1. PdCaP₂O₇ (Imma, #74): r2SCAN stiffness matrix element C11 97.8 GPa, stiffness matrix element C12 46.1 GPa, stiffness matrix element C13 43.4 GPa, stiffness matrix element C22 147 GPa, stiffness matrix element C23 65.2 GPa, stiffness matrix element C33 210 GPa
2. AlTlO₂ (Fd-3m, #227), n-type carriers: r2SCAN + spin-orbit coupling S (600 K, doping 1e+18 cm⁻³) -491 uV/K, S (600 K, doping 1e+19 cm⁻³) -297 uV/K, S (600 K, doping 1e+20 cm⁻³) -136 uV/K, S (600 K, doping 1e+21 cm⁻³) -124 uV/K
3. ZnBa₂F₆ (Cmce, #64): r2SCAN B/G ratio 2.38, compressional wave velocity 4.44 km/s, shear wave velocity 2.30 km/s, average elastic wave velocity vm 2.58 km/s, ΘD 311 K, minimum phonon thermal conductivity 0.82 W m⁻¹ K⁻¹
4. Ba₂O₂F₆ (P-1, #2): r2SCAN stiffness matrix element C45 1.1 GPa, stiffness matrix element C46 -1.1 GPa, stiffness matrix element C56 -2.5 GPa
5. TaWNi6 (Pmm2): r2SCAN average QTAIM charge of Ta 1.38 e, average QTAIM charge of W 0.83 e, average QTAIM charge of Ni -0.37 e
6. GaB₂N₂P (I-4m2, #119), (110) biaxial strain, ε = -0.5%: r2SCAN volume 9.6 Å^3/atom
7. Mg3CdO4 (Pmmm): r2SCAN formation energy from the elements -2.46 eV atom⁻¹
8. BiAsSe (Pnma, #62), Sn dopant on an As site, 1-in-8 replacement: PBEsol ΔE_sub 0.18 eV
9. Ru₃CoY₂ (R-3m, #166): r2SCAN shear modulus 36.5 GPa, modulus of elasticity in tension 102 GPa, Poisson's coefficient ν 0.39, calculated density 8.72 g/cm³, bulk modulus −V(∂P/∂V) 154 GPa, A^U 1.6
10. Ho2Sn2O7 (Fd-3m): r2SCAN bulk modulus 191 GPa
11. AlAsP (P content 81.25%)/AlP on a (110) AlAs₀.₁₈₇₅P₀.₈₁₂₅ substrate: HSE06 + spin-orbit coupling electron barrier from AlAs₀.₁₈₇₅P₀.₈₁₂₅ into AlP -0.0417 eV, hole barrier from AlAs₀.₁₈₇₅P₀.₈₁₂₅ into AlP 0.108 eV, calculated energy gap of AlAs₀.₁₈₇₅P₀.₈₁₂₅ 2.15 eV, calculated energy gap of AlP 2.22 eV
12. Pd₆Fe₂V (Fmmm, #69): PET-OMat-S (machine-learned potential) (remark: without LO-TO splitting) highest-frequency Γ mode without LO–TO splitting 253 cm⁻¹
13. Au₂ZrSc (Pm, #6): r2SCAN reflectivity at 450 nm 44 %, reflectivity at 550 nm 52 %, reflectivity at 633 nm 54 %, reflectivity at 650 nm 54 %
14. ZnNaKH₄ (P2₁/m, #11): HSE06 calculated electronic band gap 5.23 eV
15. Ga₃CuPd₄Sr₂ (P-4m2, #115): r2SCAN volume 19.6 Å^3/atom
16. chromium monosulfide (P6₃/mmc, #194): r2SCAN (remark: not the ground state) DOS within ~0.2 eV of EF 0.410 states/eV per atom, ⟨vF⟩ 2.809 10⁵ m/s, spin polarization P close to the Fermi level 79.67 %, Hill shear modulus 25.27 GPa, Young's modulus (Voigt–Reuss–Hill average) 68.96 GPa, elastic tensor component C11 120.5 GPa